| crystal | space group | theory | result | expt. |
|---|---|---|---|---|
| RaTiGe3O9 | P-6c2 | r2SCAN | hull distance 11 meV atom⁻¹; energy of cohesion 5.49 eV atom⁻¹; calculated density 5.03 g/cm^3; ΔEf with SOC -2.388 eV atom⁻¹ | - |
| stannite Cu2MnSnSe4 | I-42m | r2SCAN | hull distance 12 meV atom⁻¹; energy of cohesion 3.54 eV atom⁻¹; calculated density 5.40 g/cm^3; ΔEf with SOC -0.489 eV atom⁻¹ | density 5.42 g/cm³ (tetragonal, X-ray density) |
| CaBeF4 | I41/a | r2SCAN | hull distance 12 meV atom⁻¹; energy of cohesion 5.46 eV atom⁻¹; calculated density 3.20 g/cm^3 | - |
| C4H9FeN2O2S | C2/m | r2SCAN+rVV10 | hull distance 332 meV atom⁻¹; energy of cohesion 4.17 eV atom⁻¹; calculated density 1.81 g/cm^3 | - |
| K4CeY3S8 | R-3m | r2SCAN+rVV10 | hull distance 5 meV atom⁻¹; energy of cohesion 5.04 eV atom⁻¹; calculated density 3.26 g/cm^3 | - |
| Na3Li2Br3Cl2 | I4/mmm | r2SCAN+rVV10 | hull distance 50 meV atom⁻¹; energy of cohesion 3.25 eV atom⁻¹; calculated density 2.75 g/cm^3 | - |
| Na4EuGe2S6 | C2 | r2SCAN | hull distance 0.0 meV atom⁻¹; energy of cohesion 3.73 eV atom⁻¹; calculated density 3.26 g/cm^3 | Na4EuGe2S6 (monoclinic): density 3.23 g/cm³ (calculated from X-ray cell) |
| Tl2In3Br5 | C2/m | r2SCAN+rVV10 | hull distance 60 meV atom⁻¹; energy of cohesion 2.77 eV atom⁻¹; calculated density 5.40 g/cm^3; ΔEf with SOC -0.728 eV atom⁻¹ | - |
| TlPtIO6 | P312 | r2SCAN | hull distance 90 meV atom⁻¹; energy of cohesion 3.41 eV atom⁻¹; calculated density 7.04 g/cm^3; ΔEf with SOC -0.496 eV atom⁻¹ | - |
| Li2TaO3 | Fddd | r2SCAN | hull distance 103 meV atom⁻¹; energy of cohesion 5.84 eV atom⁻¹; calculated density 7.05 g/cm^3; ΔEf with SOC -2.563 eV atom⁻¹ | - |
| TlBa2AcF8 | I-4m2 | r2SCAN | hull distance 26 meV atom⁻¹; energy of cohesion 5.30 eV atom⁻¹; calculated density 6.03 g/cm^3; ΔEf with SOC -3.887 eV atom⁻¹ | - |
| C24H20N4O4 | P-1 | r2SCAN+rVV10 | hull distance 182 meV atom⁻¹; energy of cohesion 5.23 eV atom⁻¹; calculated density 1.49 g/cm^3 | - |